We ran DFT-r2SCAN on AuSc2Si2 (C2/m) and found that its reflectance (450 nm) is 46 %, its reflectance (550 nm) is 48 %, its reflectance (633 nm) is 47 % and its reflectance (650 nm) is 47 %.
We ran DFT-r2SCAN on AgAuLa (P-6m2) and found that its reflectance (450 nm) is 54 %, its reflectance (550 nm) is 55 %, its reflectance (633 nm) is 64 % and its reflectance (650 nm) is 68 %.
We ran r2SCAN+rVV10 on GaSbTe2 (R-3m) and found that its reflectance (450 nm) is 79 %, its reflectance (550 nm) is 71 %, its reflectance (633 nm) is 78 % and its reflectance (650 nm) is 79 %.
We ran DFT-r2SCAN on Ge3NiSc4 (Pmm2) and found that its reflectance (450 nm) is 43 %, its reflectance (550 nm) is 42 %, its reflectance (633 nm) is 47 % and its reflectance (650 nm) is 47 %.